Simulation summary

r2SCAN run on Co2B (I4/mcm) finished: compressive thermal stress along a per unit temperature rise in a fixed cell at 300 K = 9.0 MPa/K, thermal pressure slope ∂P_th/∂T along b at 300 K = 9.0 MPa/K, thermal pressure slope ∂P_th/∂T along c at 300 K = 5.7 MPa/K
r2SCAN run on C40 TiSi₂ finished: compressive thermal stress along a per unit temperature rise in a fixed cell at 300 K = 4.2 MPa/K, thermal pressure slope ∂P_th/∂T along b at 300 K = 4.2 MPa/K, thermal pressure slope ∂P_th/∂T along c at 300 K = 4.2 MPa/K
r2SCAN run on BaSr₂O₃ (#164) finished: compressive thermal stress along a per unit temperature rise in a fixed cell at 300 K = 3.4 MPa/K, thermal pressure slope ∂P_th/∂T along b at 300 K = 3.4 MPa/K, thermal pressure slope ∂P_th/∂T along c at 300 K = 3.5 MPa/K
r²SCAN+U run on Ba2CrNbO6 (P63/mmc) finished: compressive thermal stress along a per unit temperature rise in a fixed cell at 300 K = 4.2 MPa/K, thermal pressure slope ∂P_th/∂T along b at 300 K = 4.2 MPa/K, thermal pressure slope ∂P_th/∂T along c at 300 K = 3.9 MPa/K
r2SCAN run on CaLaGaO₄ (#62) finished: compressive thermal stress along a per unit temperature rise in a fixed cell at 300 K = 2.1 MPa/K, thermal pressure slope ∂P_th/∂T along b at 300 K = 2.2 MPa/K, thermal pressure slope ∂P_th/∂T along c at 300 K = 2.3 MPa/K
r2SCAN run on HfAl₄C₄ (#164) finished: compressive thermal stress along a per unit temperature rise in a fixed cell at 300 K = 2.9 MPa/K, thermal pressure slope ∂P_th/∂T along b at 300 K = 2.9 MPa/K, thermal pressure slope ∂P_th/∂T along c at 300 K = 3.8 MPa/K